Simulation summary

compound & space group & case & functional & result \\
\hline
WMo2 & Fmmm & - & r2SCAN meta-GGA & stiffness matrix element C$_{11}$ 515 GPa; stiffness matrix element C$_{12}$ 175 GPa; stiffness matrix element C$_{13}$ 174 GPa; stiffness matrix element C$_{22}$ 467 GPa; stiffness matrix element C$_{23}$ 223 GPa; stiffness matrix element C$_{33}$ 465 GPa \\
KSbB2O6 & Cc & holes & HSE06 + spin-orbit coupling & Seebeck coefficient (1e+18 cm⁻³ doping, 300 K) 708 μV/K; Seebeck coefficient (1e+19 cm⁻³ doping, 300 K) 510 μV/K; Seebeck coefficient (1e+20 cm⁻³ doping, 300 K) 315 μV/K; Seebeck coefficient (1e+21 cm⁻³ doping, 300 K) 136 μV/K \\